| formula | space group | theory | result |
|---|---|---|---|
| NbNaRb$_{2}$OF$_{5}$ | I4mm | HSE06 hybrid DFT | calculated minimum direct energy gap 3.27 eV |
| Sb$_{10}$Se$_{3}$ | R-3m | r2SCAN+rVV10 | shear modulus of elasticity 24 GPa; Young modulus 60 GPa |
| AlPtO$_{4}$ | I4$_{1}$md | r2SCAN meta-GGA | B/G 2.12; longitudinal sound velocity 7.04 km s⁻¹; shear sound velocity 3.79 km s⁻¹; mean acoustic wave velocity 4.23 km s⁻¹; characteristic Debye temperature Θ 588 K; minimum phonon thermal conductivity 1.8 W/(m·K) |
| Bi$_{2}$GaLa$_{5}$ | Pbam | r2SCAN+rVV10 | electric field gradient (EFG) V$_{zz}$ at gallium nuclei 4.77 ×10²¹ V/m²; EFG asymmetry parameter η at the Ga site 0.70; Ga NQCC (absolute value) 19.7 MHz; highest pure quadrupole resonance frequency of gallium 10.6 MHz; electric field gradient (EFG) V$_{zz}$ at bismuth nuclei -8.34 ×10²¹ V/m²; EFG asymmetry parameter η at the Bi site 0.31 |